Calculated properties

r²SCAN gives AuPd in P2/m an unscreened plasma frequency of 5.68 eV, a root-mean-square Fermi velocity of 5.73 ×10⁵ m/s, a ρ·λ of 10.9 ×10⁻¹⁶ Ω m², a minimum unscreened plasma frequency of 5.00 eV, a largest principal plasma frequency of 6.50 eV and a ρλ product along the best axis of 7.27 ×10⁻¹⁶ Ω m².
r²SCAN predicts that Y6Ni2Sb in Immm has an unscreened plasma frequency of 1.47 eV, a root-mean-square Fermi velocity of 1.58 ×10⁵ m/s, a ρ·λ of 39.5 ×10⁻¹⁶ Ω m², a minimum unscreened plasma frequency of 1.42 eV, a largest principal plasma frequency of 1.52 eV and a ρλ product along the best axis of 36.9 ×10⁻¹⁶ Ω m².
r²SCAN predicts that BiNiSb in Pmn21 has an unscreened plasma frequency of 5.06 eV, a root-mean-square Fermi velocity of 6.90 ×10⁵ m/s, a ρ·λ of 14.1 ×10⁻¹⁶ Ω m², a minimum unscreened plasma frequency of 4.60 eV, a largest principal plasma frequency of 5.57 eV and a ρλ product along the best axis of 11.8 ×10⁻¹⁶ Ω m².
r²SCAN predicts that Ba2InPt4Sn in P-3m1 has an unscreened plasma frequency of 4.78 eV, a root-mean-square Fermi velocity of 7.61 ×10⁵ m/s, a ρ·λ of 17.5 ×10⁻¹⁶ Ω m², a minimum unscreened plasma frequency of 1.09 eV, a largest principal plasma frequency of 5.81 eV and a ρλ product along the best axis of 12.0 ×10⁻¹⁶ Ω m².
r2SCAN+U predicts that NaMn3V4O12 in C2/m has an unscreened plasma frequency of 0.82 eV, a root-mean-square Fermi velocity of 1.65 ×10⁵ m/s, a ρ·λ of 130 ×10⁻¹⁶ Ω m², a minimum unscreened plasma frequency of 0.46 eV, a largest principal plasma frequency of 1.16 eV and a ρλ product along the best axis of 74.3 ×10⁻¹⁶ Ω m².
r²SCAN gives CrS6Ti3 in P-31c an unscreened plasma frequency of 2.01 eV, a root-mean-square Fermi velocity of 2.64 ×10⁵ m/s, a ρ·λ of 33.4 ×10⁻¹⁶ Ω m², a minimum unscreened plasma frequency of 0.93 eV, a largest principal plasma frequency of 2.37 eV and a ρλ product along the best axis of 24.4 ×10⁻¹⁶ Ω m².
r2SCAN+rVV10 gives Y4TeS2 in R-3m an unscreened plasma frequency of 1.65 eV, a root-mean-square Fermi velocity of 2.83 ×10⁵ m/s, a ρ·λ of 55.9 ×10⁻¹⁶ Ω m², a minimum unscreened plasma frequency of 1.01 eV, a largest principal plasma frequency of 1.89 eV and a ρλ product along the best axis of 42.6 ×10⁻¹⁶ Ω m².
r²SCAN predicts that VPtB in Cmcm has an unscreened plasma frequency of 5.06 eV, a root-mean-square Fermi velocity of 4.33 ×10⁵ m/s, a ρ·λ of 9.20 ×10⁻¹⁶ Ω m², a minimum unscreened plasma frequency of 2.95 eV, a largest principal plasma frequency of 6.24 eV and a ρλ product along the best axis of 6.47 ×10⁻¹⁶ Ω m².
r²SCAN gives ZrTiCS in P63mc an unscreened plasma frequency of 2.89 eV, a root-mean-square Fermi velocity of 4.46 ×10⁵ m/s, a ρ·λ of 29.4 ×10⁻¹⁶ Ω m², a minimum unscreened plasma frequency of 2.20 eV, a largest principal plasma frequency of 3.18 eV and a ρλ product along the best axis of 24.6 ×10⁻¹⁶ Ω m².
r²SCAN gives Al6FeGe2 in P-62m an unscreened plasma frequency of 4.47 eV, a root-mean-square Fermi velocity of 8.18 ×10⁵ m/s, a ρ·λ of 21.3 ×10⁻¹⁶ Ω m², a minimum unscreened plasma frequency of 3.05 eV, a largest principal plasma frequency of 6.42 eV and a ρλ product along the best axis of 11.1 ×10⁻¹⁶ Ω m².
r²SCAN predicts that BaMg2Pt3 in P6/mmm has an unscreened plasma frequency of 4.92 eV, a root-mean-square Fermi velocity of 6.99 ×10⁵ m/s, a ρ·λ of 14.9 ×10⁻¹⁶ Ω m², a minimum unscreened plasma frequency of 3.89 eV, a largest principal plasma frequency of 6.51 eV and a ρλ product along the best axis of 9.60 ×10⁻¹⁶ Ω m².
r²SCAN predicts that CaMg3Rh2 in P6/mmm has an unscreened plasma frequency of 3.97 eV, a root-mean-square Fermi velocity of 5.36 ×10⁵ m/s, a ρ·λ of 18.1 ×10⁻¹⁶ Ω m², a minimum unscreened plasma frequency of 2.93 eV, a largest principal plasma frequency of 5.48 eV and a ρλ product along the best axis of 10.7 ×10⁻¹⁶ Ω m².